Calculated properties

NiCu4Sn [F-43m] / PET-OMat-S (machine-learned potential) / Hill shear modulus: 31.98 GPa / modulus of elasticity (Hill average): 88.48 GPa / elastic constant C<sub>11</sub>: 160.6 GPa / elastic constant C<sub>12</sub>: 108.9 GPa / elastic constant C<sub>44</sub>: 36.86 GPa / Hill-averaged Poisson ratio: 0.383
orthorhombic Al<sub>4</sub>Cu<sub>2</sub>Rh [Cmmm, orthorhombic] / PET-OMat-S (machine-learned potential) / volume per atom: 14.5 A^3/atom
monoclinic InLa<sub>2</sub>Ru<sub>2</sub> [C2/c, monoclinic] / DFT (r2SCAN) / size of the Ru NMR quadrupolar coupling C<sub>Q</sub>: 102 MHz / highest NQR transition frequency for Ru: 27.2 MHz / electric field gradient V<sub>zz</sub> at In: -13.2 ×10²¹ V/m² / asymmetry parameter η of the In EFG tensor: 0.20 / size of the In NMR quadrupolar coupling C<sub>Q</sub>: 246 MHz / highest NQR transition frequency for In: 40.8 MHz
orthorhombic CoIrMo<sub>2</sub> [Pmm2, orthorhombic] / DFT (r2SCAN) / Drude plasma energy ħΩ_p: 4.74 eV / r.m.s. Fermi speed: 3.97 ×10⁵ m/s / interconnect figure of merit ρλ: 9.44 ×10⁻¹⁶ Ω m² / smallest principal plasma frequency: 4.07 eV / largest principal value of ω<sub>p</sub>: 5.12 eV / resistivity–mean free path product along the best axis: 8.11 ×10⁻¹⁶ Ω m²
tetragonal AlGaTe<sub>4</sub>Zn [I-4, tetragonal] / r2SCAN+rVV10 / root-mean-square displacement of tellurium along the c axis at 298 K: 0.107 Å / u<sub>rms</sub> of Te perpendicular to c at 298 K: 0.108 Å
1L SnSe<sub>2</sub> supported on Al (100) / r2SCAN+rVV10 with HSE06 band edges (remark: the sheet didn't stay whole; this method failed a lab check: a barrier's change between two contacts, against spectra) / electron injection barrier: 0.07 eV / hole injection barrier: 1.365 eV
orthorhombic BrHgI [Cmc2<sub>1</sub>, orthorhombic] / r2SCAN+rVV10 / E_above_hull: 6 meV/atom / E<sub>coh</sub>: 1.66 eV atom⁻¹ / theoretical density: 6.32 g cm⁻³ / ΔH<sub>f</sub> (incl. SOC): -0.426 eV atom⁻¹
monoclinic LiS<sub>3</sub>SbSr [P2<sub>1</sub>/c, monoclinic] / DFT (r2SCAN) / m<sub>e</sub>* at 5° from the (100) plane normal: 0.21 m_0 / electron effective mass m<sub>e</sub>* at 5° from c: 0.85 m_0 / b-axis electron effective mass: 0.92 m_0
monoclinic Ga<sub>2</sub>Li<sub>2</sub>S<sub>2</sub>SeTe [C2, monoclinic] / DFT (r2SCAN) / one-third of the trace of the high-frequency dielectric tensor: 5.385 / direction-averaged n(0): 2.320
monoclinic As<sub>2</sub>P [Cm, monoclinic] / r2SCAN+rVV10 and r2SCAN / maximum longitudinal piezoelectric stress coefficient: 0.12 C m⁻² / largest longitudinal piezoelectric modulus d: 5.1 pC/N / max. piezo charge constant d (shear mode): 5.5 pC/N / hydrostatic d coefficient magnitude: 3.6 pC/N / longitudinal piezoelectric g constant maximised over direction: 54.0 mV m/N / maximum k_t²: 0.6 %
monoclinic ordered ZnTe<sub>0.5</sub>S<sub>0.5</sub> [Cm, monoclinic] / DFT (r2SCAN) / modulus of rigidity: 30 GPa / modulus of elasticity: 77 GPa
Co4Ni4Ir [I4/mmm] / DFT (r2SCAN) / real part of the dielectric function at 633 nm: -13 / imaginary part of the relative permittivity at 633 nm: 24
Sr3BN3 [P4/mmm], interstitial Sr / r2SCAN with HSE06 band edges (remark: further charges may be stable) / trap depth E<sub>c</sub> − E<sub>t</sub> (+/2+): 0.05 eV / donor ionization energy (0/+): 0.01 eV
C6H5AgN2O2S [P212121] / r2SCAN+rVV10 shifted to the HSE06 gap / n (E ∥ a, λ = 589 nm): 1.93 / refractive index along the b axis at 589 nm: 1.91 / RI at 589 nm (along c): 2.02
trigonal AgCl<sub>6</sub>PuSr [P-31c, trigonal] / r2SCAN+U / number of electrons in occupied 4d states per Ag atom: 9.9 / occupied Ag 4d band centre relative to the VBM: -1.89 eV / number of electrons in occupied 6d states per Pu atom: 1.8 / number of electrons in occupied 5f states per Pu atom: 5.2 / occupied Pu 5f band centre relative to the VBM: -0.56 eV / number of electrons in occupied 3p states per Cl atom: 5.5
LiMn2(PO4)2·2H2O [P1] / the RPA on the spins' coupling (on r2SCAN+U's orbitals) / energy of antiparallel relative to parallel spins in the random phase approximation: -7 meV per magnetic atom